{"formula": "Ca2Ru5B4", "sg": "Fmmm, No. 69", "xc": "DFT (r2SCAN)", "mean Bader basin volume (Ca) [Å³]": 12.8, "mean Bader basin volume (Ru) [Å³]": 17.5, "mean Bader basin volume (B) [Å³]": 9.6}
{"formula": "Dy4O4(BO3)Cl", "sg": "P21/c, No. 14", "xc": "DFT (r2SCAN)", "mean Bader basin volume (Dy) [Å³]": 13.7, "mean Bader basin volume (B) [Å³]": 1.5, "mean Bader basin volume (O) [Å³]": 14.0, "mean Bader basin volume (Cl) [Å³]": 27.0}
{"formula": "CaLaFeSnO6", "sg": "Pc", "xc": "r2SCAN+U", "mean Bader basin volume (Ca) [Å³]": 11.8, "mean Bader basin volume (La) [Å³]": 17.5, "mean Bader basin volume (Fe) [Å³]": 7.5, "mean Bader basin volume (Sn) [Å³]": 9.6, "mean Bader basin volume (O) [Å³]": 13.0}
{"formula": "HfTa2Sn", "sg": "P21/m, No. 11", "xc": "DFT (r2SCAN)", "mean Bader basin volume (Hf) [Å³]": 17.0, "mean Bader basin volume (Ta) [Å³]": 18.3, "mean Bader basin volume (Sn) [Å³]": 27.0}
{"formula": "spinel zirconium(IV) nitride", "xc": "DFT (r2SCAN)", "mean Bader basin volume (Zr) [Å³]": 11.4, "mean Bader basin volume (N) [Å³]": 15.3}
{"formula": "SrLaAuSi3", "sg": "Fmmm, No. 69", "xc": "DFT (r2SCAN)", "mean Bader basin volume (Sr) [Å³]": 18.6, "mean Bader basin volume (La) [Å³]": 23.3, "mean Bader basin volume (Au) [Å³]": 29.0, "mean Bader basin volume (Si) [Å³]": 22.1}
{"formula": "Cs5IBr4", "sg": "I4/mmm", "xc": "r2SCAN+rVV10", "mean Bader basin volume (Cs) [Å³]": 41.4, "mean Bader basin volume (I) [Å³]": 59.4, "mean Bader basin volume (Br) [Å³]": 49.9}
{"formula": "MnGeBr4", "sg": "C2/m, No. 12", "xc": "r2SCAN+U+rVV10", "mean Bader basin volume (Mn) [Å³]": 12.3, "mean Bader basin volume (Ge) [Å³]": 17.3, "mean Bader basin volume (Br) [Å³]": 34.6}
{"formula": "Pd4ZnAl", "sg": "Pnma, No. 62", "xc": "DFT (r2SCAN)", "mean Bader basin volume (Pd) [Å³]": 17.4, "mean Bader basin volume (Zn) [Å³]": 11.4, "mean Bader basin volume (Al) [Å³]": 5.6}
{"formula": "RbCdBrCl2", "sg": "P4/mmm, No. 123", "xc": "r2SCAN+rVV10", "mean Bader basin volume (Rb) [Å³]": 30.1, "mean Bader basin volume (Cd) [Å³]": 15.5, "mean Bader basin volume (Br) [Å³]": 37.0, "mean Bader basin volume (Cl) [Å³]": 32.0}
{"formula": "La4RuSe2S", "sg": "P2/m, No. 10", "xc": "r2SCAN+rVV10", "mean Bader basin volume (La) [Å³]": 23.0, "mean Bader basin volume (Ru) [Å³]": 31.6, "mean Bader basin volume (Se) [Å³]": 33.5, "mean Bader basin volume (S) [Å³]": 28.8}
{"formula": "Cs3TlMg2I8", "sg": "P-3m1, No. 164", "xc": "r2SCAN+rVV10", "mean Bader basin volume (Cs) [Å³]": 45.0, "mean Bader basin volume (Tl) [Å³]": 30.8, "mean Bader basin volume (Mg) [Å³]": 7.0, "mean Bader basin volume (I) [Å³]": 61.2}
{"formula": "BaAuBi3", "sg": "Pmn21, No. 31", "xc": "r2SCAN+rVV10", "mean Bader basin volume (Ba) [Å³]": 28.4, "mean Bader basin volume (Au) [Å³]": 29.0, "mean Bader basin volume (Bi) [Å³]": 34.7}
{"formula": "(NH4)2ReF6", "sg": "P-3m1, No. 164", "xc": "r2SCAN+rVV10", "mean Bader basin volume (N) [Å³]": 13.8, "mean Bader basin volume (H) [Å³]": 2.3, "mean Bader basin volume (Re) [Å³]": 11.4, "mean Bader basin volume (F) [Å³]": 14.0}
{"formula": "C26H26Cd2N4O10", "sg": "P-1", "xc": "r2SCAN+rVV10", "mean Bader basin volume (N) [Å³]": 12.6, "mean Bader basin volume (H) [Å³]": 5.8, "mean Bader basin volume (Cd) [Å³]": 15.2, "mean Bader basin volume (C) [Å³]": 9.2, "mean Bader basin volume (O) [Å³]": 16.4}
{"formula": "RuPd2Pt9", "sg": "P4/mmm, No. 123", "xc": "DFT (r2SCAN)", "mean Bader basin volume (Ru) [Å³]": 13.0, "mean Bader basin volume (Pd) [Å³]": 13.6, "mean Bader basin volume (Pt) [Å³]": 15.7}